Calculated properties

Formula	Space group	Case	Functional	Relaxation volume of one F interstitial [Å³]	net spin moment change of the simulation cell after inserting one fluorine atom [Bohr magnetons]
Zr3Al3C5	P6_3/mmc, No. 194	interstitial fluorine atom (F_i)	r2SCAN meta-GGA	7.8	0.00